{"compound": "cubic BAs", "method": "r2SCAN with the gap of HSE06, with independent particles", "highest principal long-wave refractive index": 2.91, "energy of the single oscillator that stands for its dispersion [eV]": 6.6}
{"compound": "Ba2HfS4", "space_group": "I4/mmm", "method": "r2SCAN+rVV10 with the gap of HSE06, with independent particles", "highest principal long-wave refractive index": 2.48, "energy of the single oscillator that stands for its dispersion [eV]": 5.0}